DFT results

PtZnS2 [P-4m2] was studied in r²SCAN+rVV10, where its unit cell volume (Z = 20) equals 1506 Å³.
Within RPBE, MoTa2N3 [R32] is found to have a unit cell volume (hexagonal axes) of 194.3 Å³ and a number of formula units Z of 3.
Within PET-OMAD-S (machine-learned potential), AuHf4C2P [P-6m2] is found to have a unit cell volume of 123.4 Å³ and a number of atoms in the cell of 8.
Within r2SCAN meta-GGA, scheelite LuNbO4 [I41/a] is found to have a unit cell volume (Z = 4) of 286.4 Å³.
Within r2SCAN meta-GGA, Zn3Hg2GeP2Se4 [P-4m2] is found to have a unit cell volume of 284.0 Å³, a number of formula units Z of 1 and a volume per atom of 23.67 Å³.
Ni2CuAl [P4/mmm] was studied in SOGGA11, where its unit cell volume equals 49.55 Å³ and its number of formula units Z equals 1.
Within r2SCAN meta-GGA, Zn2BaAs2 [P-3m1] is found to have a unit cell volume of 121.1 Å³ and a number of atoms in the cell of 5.
TiPdSi [Pnma] was studied in MACE-MPA-0 (machine-learned potential), where its unit cell volume equals 178.6 Å³ and its number of formula units Z equals 4.
Within MACE-MPA-0+D3(BJ) (machine-learned potential), BaS2 [C2/c] is found to have a unit cell volume of 352.7 Å³, a number of atoms in the cell of 12 and a volume per atom of 29.39 Å³.
antiferroelectric orthorhombic lead hafnium oxide was studied in DFT-LDA, where its unit cell volume (40 atoms) equals 540.8 Å³.
Cu2Zr2GeSiP2 [P-4m2] was studied in r2SCAN meta-GGA, where its unit cell volume equals 123.6 Å³ and its number of formula units Z equals 1.
Within DFT (PBEsol), CuFe2S3 [Pnma] is found to have a unit cell volume of 351.1 Å³, a number of atoms in the cell of 24 and a volume per atom of 14.63 Å³.
Within HISS, Ta2Co9Ni [P4/mmm] (remark: doubtful: the cell isn't fully relaxed) is found to have a unit cell volume (12 atoms) of 150.6 Å³.
Sn2InNi4Sb [Pmm2] was studied in DFT (PBEsol), where its unit cell volume equals 127.8 Å³ and its number of formula units Z equals 1.
Within r²SCAN+rVV10, C12H12N6O4 [P-1] is found to have a unit cell volume (34 atoms) of 326.4 Å³.
Within r²SCAN+rVV10, CsI4 [P21/c] is found to have a unit cell volume of 912.4 Å³ and a number of formula units Z of 4.
Within MACE-MPA-0 (machine-learned potential), CoAlSi [P21/m] is found to have a unit cell volume (6 atoms) of 81.98 Å³.
C3Si5Ge8 [R3m] was studied in PET-OMAD-S (machine-learned potential), where its unit cell volume (hexagonal axes) equals 844.4 Å³ and its number of atoms in the cell equals 48.
AlGa5P4As2 [P3m1] was studied in WC, where its unit cell volume (Z = 1) equals 259.0 Å³.
rubidium fluoride [Fm-3m] was studied in DFT-LDA, where its unit cell volume equals 163.4 Å³ and its number of atoms in the cell equals 8.
LaCuS3 [R-3c] was studied in r2SCAN meta-GGA, where its unit cell volume (hexagonal axes) equals 588.2 Å³ and its number of formula units Z equals 6.
Within r2SCAN meta-GGA, RhAlMgO4 [Imma] is found to have a unit cell volume (28 atoms) of 287.6 Å³.
Within DFT-LDA, Hg3BeTe4 [I-42m] is found to have a unit cell volume of 475.1 Å³, a number of formula units Z of 2 and a volume per atom of 29.70 Å³.
GaTa [Cmmm] was studied in HSE06 hybrid DFT, where its unit cell volume (4 atoms) equals 65.71 Å³.